Computed values

Compound, Space group, Theory, Result
CsAsF6, R-3, r2SCAN meta-GGA, bulk-to-shear modulus ratio 2.36; longitudinal sound velocity 2.46 km/s; shear wave velocity 1.28 km/s; average elastic wave velocity vm 1.43 km/s; Debye temperature (ΘD) 166 K; minimum lattice thermal conductivity κ_min 0.42 W m-1 K-1
AsP2BrO8, C2/m, r2SCAN meta-GGA, average Bader volume per As atom 5.4 Å^3; average Bader volume per P atom 2.9 Å^3; average Bader volume per Br atom 31.0 Å^3; average Bader volume per O atom 14.5 Å^3
Co(SO4)2, P1, r2SCAN+U, Bader partial charge averaged over Co sites 1.87 e; Bader partial charge averaged over S sites 4.10 e; Bader partial charge averaged over O sites -1.26 e
La2Rh2Zn, C2/c, r2SCAN meta-GGA, unit-cell edge length a 10.21 Å; lattice parameter b 5.568 Å; lattice constant c 8.188 Å; theoretical density 8.289 g/cm³; average nearest-neighbor distance ⟨dNN⟩ 2.717 Å; conventional unit cell angle β 109.1 deg